Simulation summary

At the DFT-PBEsol level, tetragonal SnFeCa₂O₆ (space group P4/mmm) shows a unit cell volume (10 atoms) of 118.1 Å³ and a volume per atom of 11.81 Å³. At the DFT-PBEsol level, Al4Ga (space group I4/m) shows a unit cell volume (10 atoms) of 163.8 Å³ and a volume per atom of 16.38 Å³. According to r²SCAN+rVV10, triclinic SnTiO₂F₄ (space group P1̄) has a unit cell volume (16 atoms) of 192.0 Å³. According to DFT (r2SCAN), orthorhombic UCe₂N₃ (space group Immm) has a unit cell volume (Z = 2) of 188.6 Å³. According to PET-OMAD-S (machine-learned potential), orthorhombic CdMg₂O₃ (space group Pmmm) has a unit cell volume (12 atoms) of 129.7 Å³. At the DFT (r2SCAN) level, orthorhombic Pt₃IrV₁₂ (space group Pmmm) shows a unit cell volume (Z = 1) of 218.6 Å³ and a volume per atom of 13.66 Å³. According to r²SCAN+U, NbW3O8 (space group Fmmm) has a unit cell volume (96 atoms) of 1131 Å³ and a volume per atom of 11.78 Å³. At the DFT (r2SCAN) level, trigonal Ta₂Mn₄O₉ (space group P3̄c1) shows a unit cell volume of 347.7 Å³ and a number of formula units Z of 2. According to DFT (r2SCAN), orthorhombic TiO₂ (space group Pbcn) has a unit cell volume of 372.2 Å³ and a number of formula units Z of 12. At the DFT (r2SCAN) level, orthorhombic PtTi₅ (space group Cmmm) shows a unit cell volume of 198.7 Å³ and a number of formula units Z of 2. At the DFT (r2SCAN) level, trigonal Cr₂AlKO₈ (space group P3̄m1) shows a unit cell volume of 174.5 Å³ and a number of atoms in the cell of 12. At the DFT-PBE level, B2 CdSr shows a unit cell volume (2 atoms) of 67.13 Å³.